| Crystal | Symmetry | Theory | Unit-cell volume (24 atoms) [Å³] |
|---|---|---|---|
| tetragonal hafnium titanate | No. 88 | PBEsol | 252.7 |